Ra₂La₂Fe₄O₁₁ (Cmmm) was studied in r2SCAN+U, where its hole effective mass along the c axis equals 1.4 m0, its hole effective mass along a equals 1.6 m0 and its b-axis hole effective mass equals 43 m0.

Cr5Ni3 (Cmmm) was studied in r²SCAN, where its minimum optical phonon frequency ω_min at the Γ point (imaginary modes negative) equals 139.4 cm⁻¹.

Within r2SCAN+rVV10, CsRb₂Ge₂Cl₇ (C2/m) is found to have an electron DOS mass m_de of 1.1 m0, an effective density of states for electrons at room temperature of 2.8e+19 cm⁻³, an energy offset of the second conduction band from the first of 0.00 eV, a hole effective mass of 0.32 m0, a m_dh* of 0.60 m0 and a valence band effective density of states N_v at room temperature of 1.2e+19 cm⁻³.

Ba₂CaAg₆ (P6/mmm) was studied in r²SCAN (remark: metallic, and in good metals electrons carry most of the heat), where its B/G equals 2.47, its longitudinal sound velocity v_L equals 3.05 km/s, its transverse speed of sound equals 1.56 km/s, its Debye-averaged speed of sound equals 1.75 km/s, its T_D equals 172 K and its glass limit of κ_lat equals 0.38 W m-1 K-1.